Crystal; Symmetry; measured; Method; Formation enthalpy [eV per atom]
Ir₂Sr₂O₇; Fd3̄m, cubic; -; r2SCAN; -1.7
Au₃Ca₈As₂; Cmmm, orthorhombic; -; r2SCAN; -0.9
CsMgZn3As2P; Pmm2; -; r2SCAN; -0.5
alpha′-gallium(III) sulfide; Cc, monoclinic; formation enthalpy -122.8 kcal/mol (298 K); r2SCAN; -0.8